DFT results

formula & space group & functional & result \\
\hline
Sr2RuCuN & P4/mmm & DFT-r2SCAN & imaginary part of the interband dielectric function at 3 eV 6.1; imaginary part of the interband dielectric function at 5 eV 4.2 \\
Cr4VHf & No. 216 & DFT-r2SCAN & imaginary part of the interband dielectric function at 3 eV 25; imaginary part of the interband dielectric function at 5 eV 7.7 \\
Ga4IrNi2Sr & No. 166 & DFT-r2SCAN & imaginary part of the interband dielectric function at 0.5 eV 17; imaginary part of the interband dielectric function at 0.75 eV 29; imaginary part of the interband dielectric function at 1 eV 23; imaginary part of the interband dielectric function at 1.25 eV 20; imaginary part of the interband dielectric function at 1.5 eV 25; imaginary part of the interband dielectric function at 2 eV 14 \\
HfCrN2 & No. 141 & DFT-r2SCAN & imaginary part of the interband dielectric function at 0.5 eV 2.8; imaginary part of the interband dielectric function at 0.75 eV 21; imaginary part of the interband dielectric function at 1 eV 13; imaginary part of the interband dielectric function at 1.25 eV 8.2; imaginary part of the interband dielectric function at 1.5 eV 4.9; imaginary part of the interband dielectric function at 2 eV 2.9 \\
Al4Ga2PtLa & No. 123 & DFT-r2SCAN & imaginary part of the interband dielectric function at 0.5 eV 46; imaginary part of the interband dielectric function at 0.75 eV 35; imaginary part of the interband dielectric function at 1 eV 29; imaginary part of the interband dielectric function at 1.25 eV 30; imaginary part of the interband dielectric function at 1.5 eV 25; imaginary part of the interband dielectric function at 2 eV 19 \\
GaFe2Si & No. 123 & DFT-r2SCAN & imaginary part of the interband dielectric function at 3 eV 15; imaginary part of the interband dielectric function at 5 eV 7.5 \\
IrOsRbP2 & No. 119 & DFT-r2SCAN & imaginary part of the interband dielectric function at 3 eV 12; imaginary part of the interband dielectric function at 5 eV 4.9 \\
Zn8Rh2Mg & No. 12 & DFT-r2SCAN & imaginary part of the interband dielectric function at 3 eV 15; imaginary part of the interband dielectric function at 5 eV 6.6 \\
CaAu8Al4 & I4/mmm & DFT-r2SCAN & imaginary part of the interband dielectric function at 3 eV 7.7; imaginary part of the interband dielectric function at 5 eV 5.6 \\
Ni5V4 & No. 139 & DFT-r2SCAN & imaginary part of the interband dielectric function at 3 eV 23; imaginary part of the interband dielectric function at 5 eV 8.4 \\
Pa2ThO6 & No. 164 & DFT-r2SCAN & imaginary part of the interband dielectric function at 0.5 eV 31; imaginary part of the interband dielectric function at 0.75 eV 18; imaginary part of the interband dielectric function at 1 eV 4.9; imaginary part of the interband dielectric function at 1.25 eV 3.6; imaginary part of the interband dielectric function at 1.5 eV 2.9; imaginary part of the interband dielectric function at 2 eV 1.6 \\
CaNiRh2C & P4/mmm & DFT-r2SCAN & imaginary part of the interband dielectric function at 3 eV 11; imaginary part of the interband dielectric function at 5 eV 4.0 \\
Sn2CuCa & No. 63 & DFT-r2SCAN & imaginary part of the interband dielectric function at 0.5 eV 24; imaginary part of the interband dielectric function at 0.75 eV 17; imaginary part of the interband dielectric function at 1 eV 13; imaginary part of the interband dielectric function at 1.25 eV 20; imaginary part of the interband dielectric function at 1.5 eV 19; imaginary part of the interband dielectric function at 2 eV 18 \\
RuNiLaB2 & No. 119 & DFT-r2SCAN & imaginary part of the interband dielectric function at 0.5 eV 36; imaginary part of the interband dielectric function at 0.75 eV 26; imaginary part of the interband dielectric function at 1 eV 24; imaginary part of the interband dielectric function at 1.25 eV 20; imaginary part of the interband dielectric function at 1.5 eV 16; imaginary part of the interband dielectric function at 2 eV 23 \\
Zr2Zn2In & P4/mbm & DFT-r2SCAN & imaginary part of the interband dielectric function at 3 eV 15; imaginary part of the interband dielectric function at 5 eV 9.3 \\
Pd2Pt4Bi & C2/m & DFT-r2SCAN & imaginary part of the interband dielectric function at 0.5 eV 136; imaginary part of the interband dielectric function at 0.75 eV 109; imaginary part of the interband dielectric function at 1 eV 71; imaginary part of the interband dielectric function at 1.25 eV 41; imaginary part of the interband dielectric function at 1.5 eV 30; imaginary part of the interband dielectric function at 2 eV 24 \\
Ni2LuO4 & No. 227 & r²SCAN+U & imaginary part of the interband dielectric function at 3 eV 0.66; imaginary part of the interband dielectric function at 5 eV 2.7 \\
ZrCu3Ge2 & C2/m & DFT-r2SCAN & imaginary part of the interband dielectric function at 3 eV 16; imaginary part of the interband dielectric function at 5 eV 10 \\
Y2Si3 & No. 44 & DFT-r2SCAN & imaginary part of the interband dielectric function at 0.5 eV 30; imaginary part of the interband dielectric function at 0.75 eV 36; imaginary part of the interband dielectric function at 1 eV 28; imaginary part of the interband dielectric function at 1.25 eV 22; imaginary part of the interband dielectric function at 1.5 eV 19; imaginary part of the interband dielectric function at 2 eV 19 \\
RuMoY & No. 74 & DFT-r2SCAN & imaginary part of the interband dielectric function at 0.5 eV 76; imaginary part of the interband dielectric function at 0.75 eV 61; imaginary part of the interband dielectric function at 1 eV 44; imaginary part of the interband dielectric function at 1.25 eV 36; imaginary part of the interband dielectric function at 1.5 eV 35; imaginary part of the interband dielectric function at 2 eV 35 \\
AlMgLa2 & No. 44 & DFT-r2SCAN & imaginary part of the interband dielectric function at 3 eV 11; imaginary part of the interband dielectric function at 5 eV 5.5 \\
Zn2Cu2Sc & No. 11 & DFT-r2SCAN & imaginary part of the interband dielectric function at 3 eV 11; imaginary part of the interband dielectric function at 5 eV 8.4 \\
Pt2MgBa2 & No. 72 & DFT-r2SCAN & imaginary part of the interband dielectric function at 3 eV 9.7; imaginary part of the interband dielectric function at 5 eV 5.0 \\
Au5GaBi & P4/mmm & DFT-r2SCAN & imaginary part of the interband dielectric function at 0.5 eV 95; imaginary part of the interband dielectric function at 0.75 eV 64; imaginary part of the interband dielectric function at 1 eV 58; imaginary part of the interband dielectric function at 1.25 eV 39; imaginary part of the interband dielectric function at 1.5 eV 27; imaginary part of the interband dielectric function at 2 eV 17 \\